DFT results

Q: What does r2SCAN meta-GGA give for Sb substituting for Hg in HgGaAlS3Se (P1) (1 in 5)?
A: The net magnetic moment of the simulation cell (spin only) is 1 μ_B and the maximum atom-resolved spin moment is 0.308 μ_B.

Q: What does HSE06 hybrid DFT give for monoclinic K$_2$SnCl$_6$?
A: The calculated E$_{gap}$ is 4.13 eV.

Task: estimate the GGA-PBEsol result for Li$_2$SiSe$_3$ (Imm2).
Answer: calculated E$_{gap}$ 0.90 eV

Q: What does PET-OMat-S (machine-learned potential) give for Mn$_4$GaAl (Cmmm)?
A: The lowest Γ-point phonon frequency excluding acoustic modes (imaginary reported as negative) is 203.9 cm⁻¹.

Q: What does HSE06 hybrid DFT give for CoNiAg (I4mm) (remark: doubtful: the cell isn't fully relaxed)?
A: The magnetic moment is 0.97 μB/atom.

Q: What does r2SCAN meta-GGA give for Ti4InSnN2 (P-6m2)?
A: The plasma energy ħω_p is 3.72 eV, the Fermi velocity v$_F$ (rms) is 3.63 ×10⁵ m/s, the ρλ is 15.7 ×10⁻¹⁶ Ω m², the plasma frequency along the direction where it is lowest is 2.32 eV, the maximum Drude plasma frequency is 4.25 eV and the resistivity scaling figure of merit ρλ for the best axis is 12.7 ×10⁻¹⁶ Ω m².

Q: What does r2SCAN with HSE06 band edges give for a nitrogen interstitial (N$_\text{i}$) in alpha-Al$_2$O$_3$ (remark: further charges may be stable)?
A: The emission bandwidth at 300 K for electron capture by a center of charge 0 is 0.97 eV.

Q: What does r2SCAN+rVV10 with HSE06 band edges give for tin substituting for arsenic (Sn$_\text{As}$) in CdAs$_2$ (I4$_1$22) (remark: further charges may be stable)?
A: The unpaired electron count at charge 0 is 1 and the unpaired electron count at charge -1 is 0.00.

Task: estimate the r2SCAN meta-GGA result for Ti2Pd4Zn3 (C2/m).
Answer: reflection dip wavelength λ$_{dip}$ 480 nm and reflectance at the local minimum of the reflection spectrum 50 %

Q: What does DD-RSH-CAM give for nitrogen substituting for selenium (N$_\text{Se}$) in kesterite Ag$_2$ZnSiSe$_4$?
A: The E(0/+) - E$_{VBM}$ is 0.05 eV, the donor ionization energy (0/+) is 2.42 eV, the acceptor ionization energy (-/0) is 0.48 eV and the E$_{CBM}$ - E(-/0) is 1.98 eV.

Q: What does r2SCAN meta-GGA give for Sr$_4$AgGa$_3$ (Pmm2)?
A: The spectral extent of optical hyperbolicity is 0.00 eV and the ⟨ε$_2$^inter⟩ (800–2500 nm) is 25.

Q: What does GGA-PBEsol give for Ga4Al4P3As5 (Cm)?
A: The average volume per atom is 21.8 Å³ per atom.

Q: What does diffusion Monte Carlo on cohesion (with LDA's fixed nodes) give for Al$_2$SbP (P$\bar{4}$m2)?
A: The E$_{coh}$ (DMC) is 3.67 eV atom⁻¹.

Task: estimate the r2SCAN+U+rVV10 result for RbNaCuBr$_4$ (P$\bar{1}$).
Answer: principal EFG component V$_{zz}$ at the Rb site 1.68 ×10²¹ V/m², (V$_{xx}$ − V$_{yy}$)/V$_{zz}$ at the Rb site 0.54, magnitude of C$_Q$(Rb) 5.41 MHz, highest nuclear quadrupole resonance frequency of rubidium 2.84 MHz, principal EFG component V$_{zz}$ at the Na site -0.39 ×10²¹ V/m² and (V$_{xx}$ − V$_{yy}$)/V$_{zz}$ at the Na site 0.84

Task: estimate the optPBE-vdW result for CmPt2 (Fd-3m).
Answer: magnetic moment 2.33 μB/atom

Q: What does r2SCAN meta-GGA give for WC-type MoP?
A: The ρ(300 K) for 8 nm × 8 nm wire (r2SCAN, SOC-corrected where applicable) is 17.2 μΩ-cm, the Drude momentum relaxation time of electrons at 300 K in r2SCAN, with any spin-orbit coupling correction included is 14.5 fs, the electron-phonon resistivity at 77 K in the Ziman approximation is 0.96 μΩ-cm, the ħω_p (r2SCAN, incl. any SOC correction) is 5.51 eV, the d ln ρ$_e$-ph/dT at T = 300 K (r2SCAN, SOC-corrected where applicable) is 0.411 % per K and the resistivity anisotropy ρ$_{max}$/ρ$_{min}$ (r2SCAN, with any spin-orbit correction) is 1.38.